First-principles data

* CrTeSe (space group P21/m): r²SCAN+rVV10 cell volume V 139.3 Å³, number of formula units Z 2
* Ba2AuSbTe4 (space group Pmmm): PET-OMAD-S (machine-learned potential) unit-cell volume 280.8 Å³, number of formula units Z 1
* Sc₂PC₂ (space group I4/mmm): DFT (PBEsol) conventional cell volume 124.0 Å³, number of atoms in the cell 10
* MoSeTe (space group P6₃mc): DFT-LDA unit cell volume (6 atoms) 132.3 Å³, volume per atom 22.05 Å³
* TiCo₂Ga (space group P4/mmm): DFT (PBEsol) volume of the conventional unit cell (Z = 1) 47.67 Å³
* AgCu₂Al₄ (space group I4/mmm): DFT-LDA unit cell volume (14 atoms) 209.2 Å³
* C15 HfMo₂: r2SCAN meta-GGA volume of the conventional unit cell (24 atoms) 430.2 Å³
* Hf₃ZrN (space group Immm): r2SCAN meta-GGA volume of the unit cell (20 atoms) 371.0 Å³, volume per atom 18.55 Å³
* Ba₄Zn₂Al (space group R3̄m): DFT (PBEsol) unit-cell volume (hexagonal axes, 21 atoms) 770.5 Å³
* RbCsPtC₂ (space group P3m1): r2SCAN meta-GGA conventional cell volume 139.8 Å³, number of formula units Z 1, volume per atom 27.96 Å³
* Ca4MgTe4S (space group Immm): mBEEF volume of the conventional unit cell 603.6 Å³, number of formula units Z 2
* pseudowollastonite-type SrSiO₃: PET-OMAD-S (machine-learned potential) cell volume (60 atoms) 886.4 Å³
* 1T-SnSSe: DFT-LDA unit cell volume (3 atoms) 68.99 Å³
* W₃Ta₂C₅ (space group P6̄m2): r2SCAN meta-GGA conventional cell volume (10 atoms) 108.1 Å³
* Au (space group Fm-3m): DFT (PBEsol) unit cell volume (4 atoms) 69.03 Å³, volume per atom 17.26 Å³
* L11 PtCu (space group R3̄m): EAM (force field) volume of the unit cell (hexagonal axes, 6 atoms) 76.86 Å³
* o-ZrRuP: r2SCAN meta-GGA cell volume V 183.1 Å³, number of atoms in the cell 12, volume per atom 15.26 Å³
* RhCo (space group P6̄m2): SevenNet-l3i5 (machine-learned potential) cell volume V (Z = 1) 25.10 Å³, volume per atom 12.55 Å³
* KRhS₂ (space group P3̄m1): r2SCAN meta-GGA unit-cell volume 80.92 Å³, number of atoms in the cell 4
* Ti2Ni4P3 (space group P-3m1): r²SCAN+rVV10 unit cell volume 111.7 Å³, number of formula units Z 1
* TiGa₂Sn₂ (space group P2): r2SCAN meta-GGA unit cell volume (Z = 16) 1868 Å³, volume per atom 23.35 Å³
* AgSbS₂ (space group P2/c): DFT (PBEsol) cell volume V (Z = 4) 332.7 Å³, volume per atom 20.79 Å³
* GaAlB₂O₆ (space group C2/c): r2SCAN meta-GGA unit-cell volume 310.0 Å³, number of formula units Z 4
* fcc Cu: EAM (force field) unit cell volume (4 atoms) 47.24 Å³, volume per atom 11.81 Å³
* Cd5SSe3Te (space group R3m): HSE06 hybrid DFT volume of the unit cell (hexagonal axes) 883.5 Å³, number of formula units Z 3, volume per atom 29.45 Å³
* V₂TeSe₆ (space group P3̄1m): rev-vdW-DF2 volume of the unit cell (9 atoms) 202.9 Å³, volume per atom 22.55 Å³
* L11 PtCo: EAM (force field) unit cell volume (hexagonal axes) 77.46 Å³, number of formula units Z 3, volume per atom 12.91 Å³
* GeCoSi (space group Pnma): DFT (PBEsol) volume of the unit cell 159.8 Å³, number of formula units Z 4
* LiPdH (space group P4/mmm): r2SCAN meta-GGA unit cell volume (3 atoms) 30.27 Å³
* SrInAgSe₃ (space group Cmcm): r²SCAN+D3(BJ) conventional cell volume 585.7 Å³, number of formula units Z 4
* V₃PdN (space group Pm3̄m): PET-OMAD-S (machine-learned potential) unit cell volume (5 atoms) 58.74 Å³
* ZrHf5N6 (space group C2/m): AM05 unit-cell volume (24 atoms) 275.6 Å³